formula	symmetry	method	remark	result
NiPaIrO6	P42nm	r²SCAN+U	-	cell volume V 218.9 Å³; number of atoms in the cell 18; volume per atom 12.16 Å³
Cd1 O10 Si4 Zn1	Amm2, orthorhombic	DFT (PBEsol)	-	cell volume V 322.4 Å³; number of formula units Z 2
lithium zirconium nitride (Li₂ZrN₂)	P3̄m1, trigonal	r2SCAN meta-GGA	-	cell volume V (5 atoms) 50.55 Å³
Ag2 Cu1 Ni3 Sn2	Pm, monoclinic	MACE-MPA-0 (machine-learned potential)	-	cell volume V (Z = 1) 121.3 Å³
Al2 S1 Te1	R3̄m, rhombohedral	PET-OMat-S (machine-learned potential)	-	cell volume V (hexagonal axes) 255.3 Å³; number of atoms in the cell 12
tin(IV) sulfide (SnS₂)	Pa3̄, cubic	r²SCAN+rVV10	-	cell volume V (Z = 4) 250.6 Å³
β-NaFeO2-type lithium selenogallate	-	SCAN	-	cell volume V 372.8 Å³; number of atoms in the cell 16
Ag2 As1 O6 V1	P1̄, triclinic	r2SCAN meta-GGA	-	cell volume V (20 atoms) 261.4 Å³; volume per atom 13.07 Å³
hexagonal lanthanum(III) oxide	P3̄m1, trigonal	r2SCAN meta-GGA	-	cell volume V 82.35 Å³; number of formula units Z 1
Au1 Ti4	Fmmm, orthorhombic	DFT (PBEsol)	doubtful: it relaxed to a cell whose proportions differ from the given one's by over 8%	cell volume V 330.6 Å³; number of formula units Z 4
In3 Mg1	Pm3̄m, cubic	PET-MAD-S 1.6 (machine-learned potential)	-	cell volume V 96.29 Å³; number of atoms in the cell 4; volume per atom 24.07 Å³
Ca2 Ga1 Pd3	R3̄m, rhombohedral	MS-B86bl	-	cell volume V (hexagonal axes) 343.3 Å³; number of atoms in the cell 18
CaCoF6	R-3	r²SCAN+U	-	cell volume V (hexagonal axes, Z = 3) 314.4 Å³
L12 Ni₃Ge	-	DFT (PBEsol)	-	cell volume V (Z = 1) 43.80 Å³
Nb2PdSn2	C2/m	r2SCAN meta-GGA	-	cell volume V 593.4 Å³; number of atoms in the cell 30
Cd1 Cu7	Fm3̄m, cubic	DFT (PBEsol)	-	cell volume V 398.0 Å³; number of atoms in the cell 32; volume per atom 12.44 Å³
N1 Os2	P6₃/mmc, hexagonal	HSEsol	-	cell volume V (6 atoms) 65.50 Å³
Be2 Cu3 Zr1	P6/mmm, hexagonal	r2SCAN meta-GGA	-	cell volume V (6 atoms) 73.56 Å³; volume per atom 12.26 Å³
TiTa	P3m1	EAM (force field)	-	cell volume V 106.5 Å³; number of formula units Z 3
Gd1 In1 Pd1	Pnma, orthorhombic	r2SCAN meta-GGA	-	cell volume V (Z = 4) 266.8 Å³; volume per atom 22.23 Å³
C1 In1 Ti2	R3̄m, rhombohedral	DFT (PBEsol)	-	cell volume V (hexagonal axes) 176.3 Å³; number of formula units Z 3; volume per atom 14.69 Å³
Ba3 Sn4 Zn2	C2/m, monoclinic	HSE06 hybrid DFT	-	cell volume V (Z = 2) 593.3 Å³
nickel monosulfide (NiS)	F4̄3m, cubic	DFT-LDA	-	cell volume V (8 atoms) 119.0 Å³
Bi4 Se3 Te1	R3̄m, rhombohedral	DFT (PBEsol)	-	cell volume V (hexagonal axes) 676.3 Å³; number of formula units Z 3; volume per atom 28.18 Å³
Al4 Co1 Ir1 Rh1	Amm2, orthorhombic	r2SCAN meta-GGA	-	cell volume V (Z = 2) 197.4 Å³
Au1 Br6 Cs2 In1	P4/mmm, tetragonal	SevenNet-l3i5 (machine-learned potential)	-	cell volume V 356.6 Å³; number of atoms in the cell 10
trigonal trimagnesium diarsenide	-	BLYP+D3(BJ)	-	cell volume V 100.9 Å³; number of atoms in the cell 5
Ag2 F7 Mg1 Sc1	Imm2, orthorhombic	r2SCAN meta-GGA	-	cell volume V (Z = 4) 604.1 Å³; volume per atom 13.73 Å³
Bi1 Fr9 Sb2	Immm, orthorhombic	r2SCAN meta-GGA	-	cell volume V (Z = 2) 1286 Å³; volume per atom 53.59 Å³
Au2 P2 Si1	Cmcm, orthorhombic	DFT (PBE)	-	cell volume V (Z = 4) 398.9 Å³
HgZn2S3	Fdd2	Stillinger-Weber (force field)	-	cell volume V 2060 Å³; number of atoms in the cell 96
Al1 Be1 Re3 Si4	I4mm, tetragonal	HSE06 hybrid DFT	-	cell volume V 227.0 Å³; number of formula units Z 2